DFT results

r2SCAN+rVV10 with HSE06 band edges predicts that the CuInTe$_{2}$(110)/AgAlTe$_{2}$(110) interface has a VBM of CuInTe$_{2}$ relative to AgAlTe$_{2}$ of 0.442 eV and a CBM of CuInTe$_{2}$ relative to AgAlTe$_{2}$ of -0.689 eV.
r2SCAN+rVV10 predicts that the BeTe(110)/GaP(110) interface has a VBM of BeTe relative to GaP of 0.40 eV.
r2SCAN+rVV10 with HSE06 band edges gives the LiTa$_{3}$O$_{8}$(010)/hexagonal GaN(10$\bar{1}$0) interface a VBM of LiTa$_{3}$O$_{8}$ relative to GaN of -2.55 eV and a CBM of LiTa$_{3}$O$_{8}$ relative to GaN of -0.84 eV.
r2SCAN+rVV10 with HSE06 band edges predicts that CaWO4(001) on Cu2ZnGeS4(001) has a VBM of CaWO$_{4}$ relative to Cu$_{2}$ZnGeS$_{4}$ of -3.67 eV and a CBM of CaWO$_{4}$ relative to Cu$_{2}$ZnGeS$_{4}$ of 0.253 eV.
r2SCAN+rVV10 with HSE06 band edges gives the SrO(100)/Ba$_{4}$As$_{2}$O(001) interface a VBM of SrO relative to Ba$_{4}$As$_{2}$O of -2.28 eV and a CBM of SrO relative to Ba$_{4}$As$_{2}$O of 1.36 eV.
r2SCAN+rVV10 with HSE06 band edges gives the Zn$_{2}$SnO$_{4}$(010) [spinel (110)]/CaSe(100) interface a VBM of Zn$_{2}$SnO$_{4}$ relative to CaSe of -1.53 eV and a CBM of Zn$_{2}$SnO$_{4}$ relative to CaSe of -1.57 eV.
r2SCAN+rVV10 with HSE06 band edges gives the NaAlF$_{4}$(010)/cubic LaAlO$_{3}$(110) interface a VBM of NaAlF$_{4}$ relative to LaAlO$_{3}$ of -3.68 eV and a CBM of NaAlF$_{4}$ relative to LaAlO$_{3}$ of 0.74 eV.
r2SCAN+rVV10 with HSE06 band edges gives the SnO(001)/In$_{2}$S$_{3}$(001) interface a VBM of SnO relative to In$_{2}$S$_{3}$ of 1.49 eV and a CBM of SnO relative to In$_{2}$S$_{3}$ of -0.20 eV.